Calculated properties

Formula, Symmetry, Method, Volume of the conventional unit cell (8 atoms) [Å³]
Mg4Pt2GaGe, P-6m2, r²SCAN+SOC, 140.7